Simulation summary

Sc$_5$Si$_3$ [P6$_3$/mcm, #193], T = 600 K by r2SCAN → frequency at which the normalised accumulated lattice thermal conductivity reaches 50% 89 cm⁻¹, frequency at which the normalised accumulated lattice thermal conductivity reaches 90% 195 cm⁻¹
In$_2$Sn$_3$Cl$_8$ [C2/m, #12] by r²SCAN+rVV10 → d$_{NN}$(Sn–Cl) 2.65 Å, d$_{NN}$(In–Cl) 3.02 Å
Ra3SeS2 [P-3m1] by r²SCAN+rVV10 → valence-band hole effective mass within the ab plane 1.3 m_0, effective hole mass along the crystallographic c axis 1.4 m_0
Cu2ZnGeTe4 [I-4], Ge on Zn's site by r²SCAN+rVV10 with HSE06 band edges (remark: further charges may be stable) → (2+/+) defect level above the top of the valence band 0.25 eV, (2+/+) defect level below the bottom of the conduction band 0.29 eV, (+/0) defect level above the top of the valence band 0.53 eV, (+/0) defect level below the bottom of the conduction band 0.02 eV
Cu$_3$AsSe$_3$S [Cm, #8], T = 300 K by r2SCAN → a-axis κ$_{ph}$ within one 100 nm crystallite 2.1 W/mK, intragranular κ$_{lat}$ along the b axis (grain size 100 nm) 2.2 W/mK, c-axis κ$_{ph}$ within one 100 nm crystallite 1.9 W/mK
In$_2$CrF$_4$ [P2/m, #10] by r²SCAN+U+rVV10 → volume 16.3 Å³ per atom
La$_2$ReO$_5$ [I4/m, #87] by r²SCAN+SOC (remark: The undoped crystal's own electrons and holes change the coefficient by 10 μV/K or more up to 10¹⁹ per cm³ at 900 K, and the second set's often at heavier doping and lower temperature too. Those values hang on the gap, and on giving electrons and holes the same relaxation time. r2SCAN usually makes a gap too narrow. HSE06 gives these bands a gap of 1.98 eV) → thermoelectric power of the undoped crystal at 600 K with density-of-states scattering 462 μV K⁻¹, thermoelectric power of the undoped crystal at 900 K with density-of-states scattering 361 μV K⁻¹
Ag2HgSe2SnTe2 [C2], (100) facet, outermost layer a half layer of Ag, subsurface Te, from the bulk band edges by r²SCAN+rVV10 → surface ionization potential (IP) 4.97 eV
Y3SbS2 [P-3m1] by r2SCAN → small-sphere absorption in water over the 400–700 nm range 26 μm²/μm³, small-sphere absorption in water over the 700–1350 nm range 13 μm²/μm³
ZnMn$_2$GaO$_6$ [P1, #1] by r²SCAN+U → elastic stiffness C24 -23.9 GPa, elastic stiffness C25 -7.9 GPa, elastic stiffness C26 -1.6 GPa, elastic stiffness C34 -26.5 GPa, elastic stiffness C35 -7.1 GPa, elastic stiffness C36 -3.4 GPa
Sr$_2$MgAg$_3$As$_4$ [P$\bar{4}$m2, #115] by r2SCAN → ε$_2$ at 0.5 eV excluding the intraband (Drude) term 16, ε$_2$ at 0.75 eV excluding the intraband (Drude) term 8.3, ε$_2$ at 1 eV excluding the intraband (Drude) term 4.2, ε$_2$ at 1.25 eV excluding the intraband (Drude) term 4.0, ε$_2$ at 1.5 eV excluding the intraband (Drude) term 3.2, ε$_2$ at 2 eV excluding the intraband (Drude) term 5.6
Imm2 Cu2GeTe3(121) on I4/mcm W5Si3(101) by r²SCAN+rVV10 → work of separation W$_{sep}$ 2.75 J m⁻², shortest film–substrate distance 2.65 Å, work function of Cu$_2$GeTe$_3$ minus that of W$_5$Si$_3$ 0.0262 eV
MgMn$_2$Zn [P3m1, #156] by r2SCAN → net magnetic moment μ 0.00 Bohr magnetons per atom
melt-quenched amorphous Se$_{83}$Ge$_{17}$ by r²SCAN with HSE06's shift (remark: a learned potential made the glass) → refractive index (1550 nm) 2.470
PTeF$_3$ [Pmn2$_1$, #31], at 8 GPa by r²SCAN+D3(BJ) → direction-averaged hole mass m$_h$ (harmonic mean) 0.716 m_0
SrSnIrO$_6$ [P$\bar{3}$1c, #163] by r2SCAN → bulk modulus B 98 GPa
M'-YTaO$_4$ [P2/c, #13], v$_{Y}$ by r²SCAN with HSE06 band edges → ZPL (e⁻ capture at q = -2) 4.03 eV, reorganisation energy λ for electron capture by a centre of charge -2 1.48 eV, mean phonon energy ħω for electron capture at q = -2 58 meV, lower bound on the HR factor for electron capture at charge -2 25.5, classical NMP barrier (e⁻ capture, initial charge state -2) 1.10 eV, free-to-bound emission peak (radiative electron capture, initial q = -2) 2.55 eV
Hf$_3$TiAl$_8$ [R3m, #160] by r2SCAN → L* 82, a* 0.00, b* coordinate in CIELAB colour space 1, chroma C* 1
BaAg(CO$_3$)$_2$ [C2/c, #15] by r2SCAN → formation energy relative to the convex hull 34 meV atom⁻¹, cohesive energy 5.37 eV per atom, theoretical density 4.69 g/cm³
In3AlAs4 [I-42m] by r2SCAN → lowest optical phonon frequency at Γ (imaginary shown as negative) 60.80 cm⁻¹, lattice thermal conductivity (κ$_{xx}$ + κ$_{yy}$ + κ$_{zz}$)/3 at 300 K 16.38 W/mK, κ$_{lat}$ ⊥ c at 300 K 16.90 W/mK, κ$_{ph}$ ∥ c at 300 K 15.32 W/mK, κ$_l$,avg (300 K, no isotope scattering) 16.40 W/mK
ScZrNi$_4$B$_4$C$_2$ [P4mm, #99] by r2SCAN → E$_f$ -0.52 eV per atom
CaNi$_5$Zn$_7$ [Imm2, #44] by r2SCAN → E$_f$ -0.25 eV per atom
Y$_4$Mg$_3$Co [P4/mmm, #123] by r2SCAN → width of the hyperbolic frequency range 0.00 eV, average interband ε₂ between 800 and 2500 nm 30
Ca$_5$Au [Pnma, #62] by r2SCAN → total DOS at the Fermi energy calculated with SOC 0.98 per eV per atom
1T-Li$_2$MnO$_2$ by r²SCAN+U → elastic stiffness C11 205 GPa, elastic stiffness C12 78.0 GPa, elastic stiffness C13 69.0 GPa, elastic stiffness C33 199 GPa, elastic stiffness C44 73.7 GPa, elastic stiffness C14 -24.9 GPa
CaSnF$_6$ [Fm$\bar{3}$m, #225] by PET-MAD-S 1.6 (machine-learned potential) → volume 18.7 Å³ per atom
1L WSe$_2$ covered by amorphous Lu$_{0.6}$Ta$_{0.4}$O$_{1.9}$ by r²SCAN with hybrid band edges (remark: a learned potential made the glass; this method failed its lab check) → conduction band offset (CBO, barrier for electrons) 1.62 eV, valence band offset (VBO, barrier for holes) 2.561 eV
HfPt$_3$–AlN(0001) interface by r²SCAN with HSE06 band edges (remark: this method failed its lab check) → n-type barrier height 3.02 eV, p-type barrier height 2.59 eV
Si$_2$GeSn [Cm, #8] by PBEsol → volume 24.8 Å³ per atom
NbNiRhCu [I-4m2] by r2SCAN → volume 13.3 Å³ per atom
Sc$_2$GaAlTe$_6$ [P2$_1$/m, #11] by G0W0 with spin-orbit coupling → calculated E$_{gap}$ 1.72 eV
Ba$_3$Sr$_3$Sb$_2$N$_2$ [P6$_3$/mmc, #194], v$_{Sb}$, Wyckoff position 2a (0, 0, 0) by r²SCAN+rVV10 with HSE06 band edges (remark: further charges may be stable) → ZPL (e⁻ capture at q = +2) 0.72 eV, reorganisation energy λ for electron capture by a centre of charge +2 0.23 eV, mean phonon energy ħω for electron capture at q = +2 29 meV, lower bound on the HR factor for electron capture at charge +2 7.9, classical NMP barrier (e⁻ capture, initial charge state +2) 0.25 eV, free-to-bound emission peak (radiative electron capture, initial q = +2) 0.48 eV